Computed values

[r²SCAN+rVV10] orthorhombic iron carbide (010)/rhombohedral strontium cyanamide (11-20): shortest interatomic distance across the interface = 2.02 angstrom, dipole-induced potential shift at the interface = 1.80 eV
[r²SCAN+rVV10] rhombohedral B13C2(0001)/orthorhombic barium titanate (100): shortest interatomic distance across the interface = 1.37 angstrom, dipole-induced potential shift at the interface = 1.22 eV
[r²SCAN+rVV10] Fdd2 PdF4(110) on Fd-3m Si(111): shortest interatomic distance across the interface = 1.59 angstrom
[r²SCAN+rVV10] orthorhombic Y3Ge4(001)/cubic magnesium germanide (111): shortest interatomic distance across the interface = 2.60 angstrom, dipole-induced potential shift at the interface = -0.11 eV
[r²SCAN+rVV10] titanium disilicide (010) [Fddd]/monoclinic bismuth oxide (10-1): shortest interatomic distance across the interface = 1.63 angstrom, dipole-induced potential shift at the interface = 1.10 eV
[r²SCAN+rVV10] hexagonal scandium diboride (0001)/hexagonal cadmium selenide (10-10): shortest interatomic distance across the interface = 2.70 angstrom, dipole-induced potential shift at the interface = -0.329 eV
[r²SCAN+rVV10] C2/m Ni3Sn4(20-1) on P-3m1 AgScSe2(0001): shortest interatomic distance across the interface = 2.56 angstrom, dipole-induced potential shift at the interface = 0.777 eV
[r²SCAN+rVV10] fcc copper(111)/rhombohedral antimony telluride (0001): shortest interatomic distance across the interface = 2.68 angstrom, dipole-induced potential shift at the interface = 0.74 eV
[r²SCAN+rVV10] P63/mmc TiSe(10-10) on F-43m YPtSb(110): shortest interatomic distance across the interface = 2.63 angstrom, dipole-induced potential shift at the interface = 0.424 eV
[r²SCAN+rVV10] orthorhombic bismuth indate (110)/orthorhombic Sr2In2O5(100): shortest interatomic distance across the interface = 2.07 angstrom
[r²SCAN+rVV10] bcc lithium(100)/Ruddlesden-Popper Ba2ZrS4(001): shortest interatomic distance across the interface = 2.37 angstrom, dipole-induced potential shift at the interface = 0.335 eV
[r²SCAN+rVV10] orthorhombic molybdenum trioxide (100)/cubic silicon(100), coincidence cell 3: shortest interatomic distance across the interface = 1.59 angstrom, dipole-induced potential shift at the interface = 2.10 eV
[r²SCAN+rVV10] tetragonal zirconium trialuminide (001)/tetragonal AlGaAs2(001) [zincblende (100)]: shortest interatomic distance across the interface = 2.81 angstrom, dipole-induced potential shift at the interface = -0.51 eV
[r²SCAN+rVV10] Fm-3m Co2FeAl(100) on Fm-3m VN(100): shortest interatomic distance across the interface = 1.86 angstrom, contact potential difference = 0.42 eV
[r²SCAN+rVV10] orthorhombic nickel germanide (011)/rhombohedral antimony triiodide (0001): shortest interatomic distance across the interface = 3.00 angstrom, dipole-induced potential shift at the interface = 0.24 eV
[r²SCAN+rVV10] tantalum nitride (11-20) [P-62m]/bcc chromium(100): shortest interatomic distance across the interface = 2.01 angstrom
[r²SCAN+rVV10] β-Ta2N(0001)/hexagonal boron nitride (0001): shortest interatomic distance across the interface = 2.23 angstrom, dipole-induced potential shift at the interface = 1.31 eV
[r²SCAN+rVV10] P41212 SiO2(100) on R-3m RbLuO2(10-14): shortest interatomic distance across the interface = 1.60 angstrom
[r²SCAN+rVV10] bcc potassium(100)/rock-salt magnesium oxide (100): shortest interatomic distance across the interface = 3.11 angstrom, dipole-induced potential shift at the interface = 0.381 eV
[r²SCAN+rVV10] tetragonal tin(110)/tetragonal tantalum phosphide (001), coincidence cell 4: shortest interatomic distance across the interface = 2.92 angstrom, contact potential difference = -0.319 eV
[r²SCAN+rVV10] cubic thorium mononitride (100)/hexagonal beryllium oxide (10-10): shortest interatomic distance across the interface = 1.72 angstrom, dipole-induced potential shift at the interface = 0.12 eV
[r²SCAN+rVV10] tetragonal Cr5B3(112)/cubic lead sulfide (111): shortest interatomic distance across the interface = 1.85 angstrom
[r²SCAN+rVV10] hexagonal chromium aluminum carbide (0001)/tetragonal Zr3GeO8(101): shortest interatomic distance across the interface = 1.95 angstrom, dipole-induced potential shift at the interface = 1.78 eV
[r²SCAN+rVV10] P21/c Co2Al9(101) on P42/nmc ZrO2(101): shortest interatomic distance across the interface = 1.80 angstrom